First-principles data

Within r²SCAN+U, In₂V₂O₇ (C2/m, #12) is found to have a density of 5.02 g cm⁻³ and an energy relative to competing phases of 26 meV per atom.
C₅H₅Cl₂Ru (C2/c, #15) was studied in r²SCAN+rVV10, where its average electron effective mass equals 17.00 m0.
Within DFT-r2SCAN, MoMn₂C (Pnma, #62) is found to have a formation energy per atom of 0.0 eV/atom.
Within r²SCAN+rVV10, Pm-3m HfIr3(110) on Fd-3m La2Hf2O7(110) is found to have a closest atomic contact across the interface of 2.01 Å and an interfacial dipole energy of 1.11 eV.
Within r²SCAN with HSE06 band edges, 6H-SiC(000-1) contacted by Sc₃In (remark: this method failed its lab check) is found to have an n-type barrier height of 0.79 eV and a p-type barrier height of 2.12 eV.
Within DFT-r2SCAN, CsPrMo2O8 (Pccm) is found to have a magnitude of e²qQ/h at the Mo site of 3.80 MHz and a highest nuclear quadrupole resonance frequency of molybdenum of 1.12 MHz.
Within rVV10, a two-dimensional (2D) nanosheet of GaAlS₃ (Cmc2₁, #36) (1 layer) is found to have an energy of cleavage of 0.4 J/m².
matlockite-type lead fluorobromide was studied in BEEF-vdW, where its B0 equals 18 GPa.
Within r²SCAN+rVV10, amorphous S₄₃Se₃₈Sb₁₉ (remark: a learned potential made the glass; its conductivities tend to be high) is found to have a Cahill-Pohl minimum thermal conductivity at 300 K of 0.27 W/mK, a high-temperature limit of the Cahill-Pohl minimum thermal conductivity of 0.28 W/mK, a longitudinal speed of sound of 2.26 km/s and a shear-wave velocity VS of 1.21 km/s.
Within DFT-r2SCAN, PtZnIn₄ (P4/mmm, #123) is found to have an indium electric field gradient (Vzz) of 5.54 ×10²¹ V/m², an EFG asymmetry parameter η at the In site of 0.90, a magnitude of e²qQ/h at the In site of 103 MHz and a highest nuclear quadrupole resonance frequency of indium of 16.1 MHz.
MnAu₄Zn₃ (P4/mmm, #123) was studied in DFT-r2SCAN, where its unsigned on-site spin magnetic moment (Mn, w/ SOC) equals 4.16 μB and its net μ_spin (SOC) equals 4.20 μB per formula unit.
Within DFT-HSE06, the (11-20) PdAu₃In₃Sn₃ surface (P3m1, #156) (4.4 Å film) is found to have a computed band gap of 0.0 eV.
Within DFT-r2SCAN, Fe₄IrCd₅ (P4/mmm, #123) is found to have a N(E) within ~0.2 eV of EF of 0.620 states/eV per atom, a DOS spin polarization near EF of -49.91 % and a maximum spin magnetic moment on a single atom of 2.912 μB.
La₂SeSF₂ (P4mm, #99) was studied in DFT-r2SCAN (remark: signs depend on the cell's orientation), where its ionic Pockels coefficient r13 equals -0.64 pm/V, its ionic Pockels coefficient r33 equals 0.67 pm/V and its ionic Pockels coefficient r51 equals -0.03 pm/V.
Within DFT (LDA), Ru₄RhNi (P3m1, #156) is found to have a N(E) within ~0.2 eV of EF of 1.045 states/eV per atom.
Bi3OsO7 (P21) was studied in DFT-HSE06, where its computed smallest valence-to-conduction band separation at the same k-point equals 1.87 eV.